Simulation summary

PtPb4 in contact with AlGaAs2 (001)
functional: r2SCAN with HSE06 band edges
remark: this method failed its lab check
n-SBH: 1.14 eV
p-SBH: 0.60 eV